DFT results

[WC] IrPTe in P213: harmonic mean of the directional hole effective masses = 0.353 m0
[DFT-HSE06] Al6AsNP4 in P3m1, under 8 GPa pressure: volume change = -7.035 %
[DFT-r2SCAN] Pd2SiZn in Cmcm: average Bader charge of Pd = -0.59 e, average Bader charge of Zn = 0.49 e, average Bader charge of Si = 0.69 e
[r²SCAN+rVV10] Br5Te2Zr in C2/m: hole mass 11° off the ab-plane normal = 1.4 m0, b-axis hole effective mass = 1.5 m0, hole eff. mass (11° from a) = 7.7 m0
[r²SCAN+rVV10] CdBeTe2 in Cm, at 600 K: 50% thermal conductivity accumulation frequency at 100 nm grain size = 42 cm⁻¹, 90% thermal conductivity accumulation frequency at 100 nm grain size = 104 cm⁻¹
[DFT-HSE06] Ga2In in Fd-3m, at the lattice parameters of MgGa2: density of states within about 0.2 eV of the Fermi energy = 0.331 states/eV per atom
[DFT-r2SCAN] Ca3In3PtSn2 in P-62m: product of resistivity and electron mean free path along the least favourable axis = 32.4 ×10⁻¹⁶ Ω m²
[evGW0@PBEsol] Al3N2P in Cmc2_1: calculated E_g (direct) = 3.849 eV
[DFT-r2SCAN] Rb2Pb(CO3)2 in R-3m: EFG tensor eigenvalue V_zz for C = 2.94 ×10²¹ V/m², (V_xx − V_yy)/V_zz at the C site = 0.00, EFG tensor eigenvalue V_zz for O = -12.9 ×10²¹ V/m², (V_xx − V_yy)/V_zz at the O site = 0.93, absolute value of eQV_zz/h at the oxygen nucleus = 7.96 MHz, highest-frequency O NQR line = 2.13 MHz
[DFT-HSE06] (10-10)-oriented KNaTeO3·3H2O surface in P31c, top layer a half-occupied layer of Te2O2, then H, from the bulk band edges: CBM depth below vacuum = 1.16 eV
[MACE-MPA-0 (machine-learned potential)] O6Ti2Zr in P-3m1: volume per atom = 10.1 A^3/atom
[GAM] AuPd2CuSn2 in P3m1, +1% uniaxial strain along [1-100]: density of states within about 0.2 eV of the Fermi energy = 0.308 states/eV per atom, E(ε) − E(0) = 0.162 meV per atom, uniaxial stress (tension positive) = 0.688 GPa